Calculated properties

When ABW-type RbAlSiO4 is calculated with DFT (r2SCAN), the powder d is 0.28 pm/V, the largest d with pump and harmonic polarised alike is 0.46 pm/V and the Miller ratio is 0.106 pm/V.
We ran r²SCAN+rVV10 on a film of Rh(001) on HfO2(100) (polar orthorhombic hafnia type) (remark: this method failed a lab check: a work of adhesion's change between two substrates) and found that its work of separation is 1.88 J/m², its work of adhesion (at most twice the metal's surface energy) is 1.88 J/m² and its contact angle is 113 degrees.
We ran r²SCAN+rVV10 on YSb3Te6 in P2_1/m and found that its field gradient Vzz (Y) is -1.66 ×10²¹ V/m² and its field gradient's asymmetry (Y) is 0.26.
We ran r²SCAN+rVV10 on Na2PuSnCl8 in P2/m and found that its mean electron effective mass is 3.90 m_e.
When BaGa2As2 in P2/m is calculated with r²SCAN+rVV10, the mean Bader basin volume (Ba) is 27.5 Å³, the mean Bader basin volume (Ga) is 19.1 Å³ and the mean Bader basin volume (As) is 31.2 Å³.
We ran DFT (r2SCAN) on CaHfSe3 in Pnma and found that its volume is 25 Å³/atom.
We ran r²SCAN+U on Ba2VOF6 in Cc and found that its net magnetic moment is 0.1 μB/atom.
We ran DFT (r2SCAN) on AgTiS2 in P6_3/mmc and found that its bulk modulus is 78 GPa.
We ran r²SCAN with spin–orbit coupling on SrCuScSe2S in Cmcm and found that its valence split off energy is 0.13 eV, its valence spin splitting is 0.00 meV, its valence spin splitting coefficient α is 0.00 eV Å, its conduction spin splitting is 0.00 meV and its conduction spin splitting coefficient α is 0.00 eV Å.
We ran hybrid DFT (HSE06) on AgPd2Se3 in P-3m1 and found that its calculated least direct gap is 0.30 eV and its calculated band gap with spin-orbit coupling is 0.16 eV.
We ran DFT (r2SCAN) on rock-salt CaO in Fm-3m and found that its Frohlich binding (hole) is 243 meV and its Frohlich binding (electron) is 163 meV.
We ran r²SCAN with HSE06 band edges on interstitial Na in RbNa2BO3 in Pmmn and found that its transition level above valence band (+1/0) is 4.70 eV and its transition level below conduction band (+1/0) is 0.15 eV.
We ran hybrid DFT (HSE06) on LiSrSb in Pnma and found that its calculated band gap is 1.2 eV.
When MoPd6Zn in P4/mmm is calculated with DFT (PBEsol) (remark: without LO-TO splitting), the highest zone-center phonon frequency is 230 cm-1.
When Hf5Fe4Au in P4/mmm is calculated with SG4, the density of states within about 0.2 eV of the Fermi level is 0.536 states/eV per atom.
When NaFe2O3 in P2_1/m is calculated with hybrid DFT (HSE06), the sizes of the largest moments within atomic spheres (Fe) is 3.95 μB and the sizes of the largest moments within atomic spheres (O) is 0.21 μB.
We ran r²SCAN with spin–orbit coupling on SrAgP3O9 in P-1 and found that its valence spin splitting is 0.00 meV, its valence spin splitting coefficient α is 0.00 eV Å, its conduction spin splitting is 0.00 meV and its conduction spin splitting coefficient α is 0.00 eV Å.
When a WIr contact to c-BN(110) is calculated with r²SCAN with HSE06 band edges (remark: this method failed its lab check), the electron barrier is 3.12 eV and the hole barrier is 2.66 eV.
We ran DFT (r2SCAN) on LiLaCd2O4 in Cmcm and found that its nearest neighbours (Li–O) is 1.89 Å, its nearest neighbours (Cd–O) is 2.24 Å and its nearest neighbours (La–O) is 2.49 Å.
When NaPbF3 in R3c is calculated with DFT (r2SCAN), the electron mass (in the ab plane) is 0.73 m_e and the electron mass (along c) is 0.68 m_e.
We ran DFT (r2SCAN) on Pd4BBi in C2/c and found that its elastic constant (C11) is 167 GPa, its elastic constant (C12) is 110 GPa, its elastic constant (C13) is 113 GPa, its elastic constant (C22) is 150 GPa, its elastic constant (C23) is 133 GPa and its elastic constant (C33) is 165 GPa.
When Ca substituting for Er in erbium phosphate in I4_1/amd is calculated with r²SCAN with HSE06 band edges (remark: further charges may be stable), the emission width at 300 K (electron capture at charge 0) is 0.77 eV.
We ran HSE06+D3 on orthorhombic mercuric oxide (+2% biaxial strain in the (001) plane, other dimensions held) and found that its mean distance to the nearest neighbour is 2.028 Å, its shortest distance from Hg to its first shell of neighbours is 2.028 Å and its longest distance from Hg to its first shell of neighbours is 2.030 Å.
We ran DFT (r2SCAN) on Ba2AuGe3 in Fmmm and found that its states at Fermi level with spin-orbit coupling is 0.15 per eV per atom.
When CsRbKIrBr6 in F-43m is calculated with LAK, the formation energy is -1.5 eV/atom.
When C18H14BrNO2 in P-1 is calculated with r²SCAN+rVV10, the energy above hull is 271 meV/atom, the cohesive energy is 5.16 eV/atom and the density is 1.64 g/cm³.
We ran DFT (r2SCAN) on hafnium dodecaboride in Fm-3m and found that its reflectance (450 nm) is 29 %, its reflectance (550 nm) is 17 %, its reflectance (633 nm) is 45 % and its reflectance (650 nm) is 55 %.
When Pt(001) contact on GaN(0001) with Ga replaced by Si at the interface (1.42×10¹⁴ per cm²) is calculated with hybrid DFT (HSE06) (remark: a nearly equal site gives another shift; a lone dopant may differ; an idealized interface; the same calculation in r2SCAN failed its lab check on Si and Ge), the energy relative to the main interface site (in place of Ga, in the interior of GaN) is 1.47 eV, the energy relative to the main interface site (in place of Ga, in the third atomic layer of GaN) is 0.00 eV and the energy relative to the main interface site (in place of Ga, in the first atomic layer of GaN) is 0.09 eV.
We ran r²SCAN+rVV10 on P-3m1 La2O2S(0001) on Pnnm FeSe2(010) and found that its work of separation is 0.58 J/m², its shortest distance across is 2.09 Å and its interface dipole is -1.14 eV.
We ran scattering in proportion to the density of states in r²SCAN with spin-orbit coupling on Tl2ThTe3 in C2/m (temperature: 300, doping: 20) and found that its Seebeck coefficient with 10²⁰ electrons per cm³ at 300 K, with scattering in proportion to the density of states is -171 μV/K and its Seebeck coefficient with 10²⁰ holes per cm³ at 300 K, with scattering in proportion to the density of states is 16 μV/K.
When ordered Sn0.125Ge0.875Te (01-15) in R3m (Sn-terminated, with 3 Ge beneath, from the bulk band edges) is calculated with r²SCAN+rVV10, the surface electron affinity is 4.0 eV.
We ran BEEF-vdW on ordered Bi2Se1.5Te1.5 in R3m (+1.6% uniaxial strain along [11-20]) and found that its energy relative to the unstrained cell is 1.352 meV/atom and its uniaxial stress, positive in tension is 0.776 GPa.